Simulation summary

## silver nickel manganese oxide (Ag2NiMnO4) (space group P2/m, no. 10), for T = 600 K
r2SCAN+U results
frequency below which heat is carried in 100 nm grains (50%): 133 cm-1
frequency below which heat is carried in 100 nm grains (90%): 302 cm-1

## rubidium manganese antimonide (RbMnSb) (space group P4/nmm, no. 129), for T = 300 K
r2SCAN+rVV10 results
frequency below which heat is carried in 100 nm grains (50%): 50 cm-1
frequency below which heat is carried in 100 nm grains (90%): 91 cm-1

## AgZnFeF6 (space group P-31c), at 300 K
r2SCAN+U results
frequency below which heat is carried in 100 nm grains (50%): 49 cm-1
frequency below which heat is carried in 100 nm grains (90%): 205 cm-1

## copper platinum fluoride (CuPtF6) (space group P-1, no. 2), for T = 300 K
r²SCAN results
frequency below which heat is carried in 100 nm grains (50%): 58 cm-1
frequency below which heat is carried in 100 nm grains (90%): 168 cm-1

## dilanthanum triselenide (space group P2_1/m, no. 11), for T = 600 K
r2SCAN+rVV10 results
frequency below which heat is carried in 100 nm grains (50%): 53 cm-1
frequency below which heat is carried in 100 nm grains (90%): 136 cm-1

## lutetium bismuth oxide (LuBiO2) (space group R-3m, no. 166), for T = 600 K
r²SCAN results
frequency below which heat is carried in 100 nm grains (50%): 78 cm-1
frequency below which heat is carried in 100 nm grains (90%): 308 cm-1

## Y2Cu(SO4)2(TeO3)2 (space group P-1), at 300 K
r²SCAN results
frequency below which heat is carried in 100 nm grains (50%): 58 cm-1
frequency below which heat is carried in 100 nm grains (90%): 261 cm-1

## Fe4O3F5 (space group Cmcm, no. 63), for T = 300 K
r2SCAN+U results
frequency below which heat is carried in 100 nm grains (50%): 101 cm-1
frequency below which heat is carried in 100 nm grains (90%): 248 cm-1

## Sr6P3N (space group R-3, no. 148), for T = 300 K
r2SCAN+rVV10 results
frequency below which heat is carried in 100 nm grains (50%): 42 cm-1
frequency below which heat is carried in 100 nm grains (90%): 104 cm-1

## PbFeP2O7 (space group P2_1/c, no. 14), for T = 300 K
r2SCAN+U results
frequency below which heat is carried in 100 nm grains (50%): 46 cm-1
frequency below which heat is carried in 100 nm grains (90%): 233 cm-1

## Ge2SbSe3 (space group P2_1/m, no. 11), for T = 600 K
r2SCAN+rVV10 results
frequency below which heat is carried in 100 nm grains (50%): 42 cm-1
frequency below which heat is carried in 100 nm grains (90%): 96 cm-1

## scandium sesquitelluride (space group P2_1/m, no. 11), for T = 600 K
r2SCAN+rVV10 results
frequency below which heat is carried in 100 nm grains (50%): 43 cm-1
frequency below which heat is carried in 100 nm grains (90%): 98 cm-1

## sodium zinc orthophosphate (space group P2_1/c, no. 14), for T = 300 K
r²SCAN results
frequency below which heat is carried in 100 nm grains (50%): 47 cm-1

## indium gallium antimonide (InGa2Sb3) (space group Cc, no. 9), for T = 300 K
r2SCAN+rVV10 results
frequency below which heat is carried in 100 nm grains (50%): 53 cm-1
frequency below which heat is carried in 100 nm grains (90%): 111 cm-1

## Nb3SeBr7 (space group P3m1, no. 156), for T = 600 K
r2SCAN+rVV10 results
frequency below which heat is carried in 100 nm grains (50%): 43 cm-1
frequency below which heat is carried in 100 nm grains (90%): 85 cm-1

## zinc scandium gallium oxide (Zn3ScGaO6) (space group R3m, no. 160), for T = 600 K
r²SCAN results
frequency below which heat is carried in 100 nm grains (50%): 100 cm-1
frequency below which heat is carried in 100 nm grains (90%): 239 cm-1

## La5B4N9 (space group Pbcm, no. 57), for T = 300 K
r²SCAN results
frequency below which heat is carried in 100 nm grains (50%): 54 cm-1
frequency below which heat is carried in 100 nm grains (90%): 184 cm-1

## CoAl4B2O10 (space group P2_1/c, no. 14), for T = 300 K
r2SCAN+U results
frequency below which heat is carried in 100 nm grains (50%): 134 cm-1
frequency below which heat is carried in 100 nm grains (90%): 348 cm-1

## magnesium cadmium sulfide (MgCd2S3) (space group Imm2, no. 44), for T = 300 K
r²SCAN results
frequency below which heat is carried in 100 nm grains (50%): 49 cm-1
frequency below which heat is carried in 100 nm grains (90%): 135 cm-1

## PdSiSe3 (space group C2/m, no. 12), for T = 600 K
r2SCAN+rVV10 results
frequency below which heat is carried in 100 nm grains (50%): 60 cm-1
frequency below which heat is carried in 100 nm grains (90%): 131 cm-1

## silver palladium sulfide (AgPd2S3) (space group P-3m1, no. 164), for T = 300 K
r²SCAN results
frequency below which heat is carried in 100 nm grains (50%): 66 cm-1
frequency below which heat is carried in 100 nm grains (90%): 268 cm-1

## KSbSeS (space group P-1, no. 2), for T = 300 K
r2SCAN+rVV10 results
frequency below which heat is carried in 100 nm grains (50%): 34 cm-1
frequency below which heat is carried in 100 nm grains (90%): 125 cm-1

## barium yttrium selenide (BaY2Se4) (space group Pnma, no. 62), for T = 300 K
r2SCAN+rVV10 results
frequency below which heat is carried in 100 nm grains (50%): 57 cm-1
frequency below which heat is carried in 100 nm grains (90%): 127 cm-1

## cesium gallium sulfide (CsGaS3) (space group P2_1/c, no. 14), for T = 300 K
r2SCAN+rVV10 results
frequency below which heat is carried in 100 nm grains (50%): 34 cm-1
frequency below which heat is carried in 100 nm grains (90%): 129 cm-1